Calculated properties

Crystal	Space group	Case	Method	Result
(001)-oriented Ti3C2N surface	#71	outermost layer a half-occupied layer of TiN, subsurface TiC	r2SCAN meta-GGA	tensile surface stress averaged over directions 0.7 N/m
Hf0.938Nb0.062O2	P21/c	random alloy	r2SCAN meta-GGA	mixing energy 5.7 meV/atom; interaction parameter 0.291 eV per shared site; net spin moment 0.02 μB/atom; density 9.86 g/cm³; volume above Vegard's law 0.2 %